Computed values

Calculations on ZnCrF₅ [C2/c, no. 15] with DFT (r2SCAN) yield a maximal altermagnetic spin-splitting energy of 0.07 eV, an average altermagnetic spin splitting of 0.014 eV and an altermagnetic (AM) stabilisation energy ΔE = min(E_non-AM) − min(EAM) of 0.0 meV per magnetic atom.
Calculations on NaHgTl₂ [P4/mmm, no. 123] with DFT (r2SCAN) yield an atomic volume of 26.9 Å³/atom.